* S in C2221: r²SCAN+rVV10 bulk modulus B 12 GPa; vs experimental value: S (orthorhombic, Fddd): bulk modulus = 7.7 GPa
* Mg5STe4 in R3m: DFT-PBEsol bulk modulus B 39 GPa